Computed values

Within HSE06 with spin–orbit coupling, holes in Ba3CaTa2O9 (P-3m1) is found to have a highest power factor over relaxation time (300 K) of 33 ×10¹⁰ W/(m K² s), a highest power factor over relaxation time (600 K) of 48 ×10¹⁰ W/(m K² s) and a highest power factor over relaxation time (900 K) of 54 ×10¹⁰ W/(m K² s).
Within HSE06 with spin–orbit coupling, electrons in YSeO3F (P2_1/m) is found to have a highest power factor over relaxation time (300 K) of 6.9 ×10¹⁰ W/(m K² s), a highest power factor over relaxation time (600 K) of 18 ×10¹⁰ W/(m K² s) and a highest power factor over relaxation time (900 K) of 30 ×10¹⁰ W/(m K² s).